DFT results

When CaSnB2S6 (R-3) is calculated with DFT-r2SCAN, the bulk elastic modulus is 56 GPa.
When Sc3TaO7 (C2221) is calculated with DFT-r2SCAN, the energy above the convex hull is 95 meV/atom, the cohesion energy is 7.19 eV atom⁻¹, the theoretical density is 5.55 g cm⁻³ and the formation enthalpy with spin-orbit coupling is -3.557 eV atom⁻¹.
When Rb2Sn(IO3)6 (R-3) (at 600 kelvin) is calculated with DFT-r2SCAN, the intragrain lattice thermal conductivity along a for a grain size of 100 nm is 0.81 W/m-K, the κL ∥ b (within one 100 nm grain) is 0.81 W/m-K and the κL along c in a single 100 nm grain is 0.84 W/m-K.
We ran HSE06 with spin–orbit coupling on electron carriers in SrB12H12 (P31c) and found that its Seebeck coefficient (1e+18 cm⁻³ doping, 900 K) is -811 uV/K, its Seebeck coefficient (1e+19 cm⁻³ doping, 900 K) is -613 uV/K, its Seebeck coefficient (1e+20 cm⁻³ doping, 900 K) is -416 uV/K and its Seebeck coefficient (1e+21 cm⁻³ doping, 900 K) is -228 uV/K.
When CdAl4As4Se (R3m) is calculated with DFT-r2SCAN (remark: signs depend on the cell's orientation), the Pockels coefficient r33 is -1.72 pm/V, the Pockels coefficient r22 is 1.14 pm/V, the Pockels coefficient r51 is 0.99 pm/V and the Pockels coefficient r13 is 0.85 pm/V.
We ran DFT-r2SCAN on BaAgIn2 (R3m) and found that its In 5p PDOS per atom integrated over occupied states is 2.5 and its DOS-weighted average of E − EF over occupied In 5p states is -2.12 eV.
We ran r²SCAN+rVV10 on Tl2TbTmS4 (P2/m) and found that its minimum thulium–sulfur bond distance d_min is 2.71 Å, its minimum terbium–sulfur bond distance d_min is 2.75 Å and its minimum thallium–sulfur bond distance d_min is 3.19 Å.
When Mo2Ir3Zn (P4/mmm) is calculated with WC, the average DOS within approximately ±0.2 eV of the Fermi level is 0.546 states/eV per atom.